First-principles data

[DFT-r2SCAN] La3GaO6 in Cmc21: cell volume V (40 atoms) = 632.4 Å³
[CHGNet 0.3.0 (machine-learned potential)] SrMoF6 in R-3, No. 148: volume of the conventional unit cell (hexagonal axes, Z = 3) = 499.4 Å³
[DFT-r2SCAN] RuCuAl4 in I422, No. 97: unit cell volume (12 atoms) = 181.8 Å³, volume per atom = 15.15 Å³
[r²SCAN+rVV10] Tl2ReOCl5 in I4mm, No. 107: cell volume (18 atoms) = 443.0 Å³